Calculated properties

r2SCAN+D3(BJ)-ATM run on Ti₂IrGe₂ (C2/m), As_Ge (4-fold site), site fraction 1/12 finished: energy of substitution = 0.08 eV
PET-MAD-S 1.6 (machine-learned potential) run on Bi2Te3-type In₂Te₃, Mg_In, site fraction 1/14 (remark: doubtful: it includes the strain energy of another functional's geometry) finished: energy of substitution = -0.55 eV
r2SCAN+SOC run on SrMgZnGa₂ (I4̄m2), Ge_Ga, site fraction 1/10 (remark: doubtful: it includes the strain energy of another functional's geometry) finished: energy of substitution = -0.36 eV
r2SCAN run on FePt₃ (P4/mmm), Zn_Fe, site fraction 1/8 (remark: doubtful: it includes the strain energy of another functional's geometry) finished: energy of substitution = -0.42 eV